Simulation summary

Task: estimate the HSE03 result for AgInS2O8 (C2/m).
Answer: calculated band gap 3.98 eV

Task: estimate the r²SCAN+U+rVV10 result for CsMgVCl6 (C2).
Answer: electron effective mass 11.00 m_e

Task: estimate the DFT-r2SCAN result for the Nb₃Se₄/SiGe (110) contact.
Answer: interface energy 1.02 J/m²

Task: estimate the r²SCAN + SOC result for electron transport in beta-tricalcium dinitride.
Answer: highest power factor over relaxation time (300 K) 2.3 ×10¹⁰ W/(m K² s), highest power factor over relaxation time (600 K) 6.2 ×10¹⁰ W/(m K² s) and highest power factor over relaxation time (900 K) 11 ×10¹⁰ W/(m K² s)

Task: estimate the PBEsol+DMFT at 600 K with a fixed double counting, paramagnetic result for ScTaCo₆ (Fm-3m) (double counting: fixed, bands: pbesol, kelvin: 600).
Answer: paramagnet's gap by DMFT 0.0 eV, mass enhancement by DMFT 1.68, electronic heat capacity coefficient γ by DMFT, per formula unit 48.0 mJ/(mol K²), paramagnet's largest lasting local moment along one axis by DMFT 0.38 μB and largest instantaneous local moment along one axis by DMFT 1.47 μB

Task: estimate the rVV10 result for rhombohedral perovskite LaNiO₃ (under biaxial strain of +3% in the (0001) plane).
Answer: density of states within about 0.2 eV of the Fermi level 0.387 states/eV per atom

Q: What does DFT-r2SCAN give for VCoNi (Cmcm)?
A: The quadrupole coupling size (Co) is 31.4 MHz, the highest NQR line (Co) is 6.59 MHz, the field gradient Vzz (Ni) is 1.83 ×10²¹ V/m², the field gradient's asymmetry (Ni) is 0.47, the quadrupole coupling size (Ni) is 7.18 MHz and the highest NQR line (Ni) is 3.72 MHz.

Q: What does DFT-PBEsol give for Y₂ScCuAg₂O₆ (C2) (remark: doubtful)?
A: The hole mass (harmonic mean over directions) is 2.723 m_e.